DFT results

Compound  Space group  Theory  Elastic shear modulus [GPa]  Modulus of elasticity in tension [GPa]  Poisson ratio  Density [g cm⁻³]  Inverse volume compressibility [GPa]  Elastic anisotropy (universal index)
CuCdAlTe3  Cm  r2SCAN+rVV10  21.0  55.6  0.32  5.52  52.1  0.79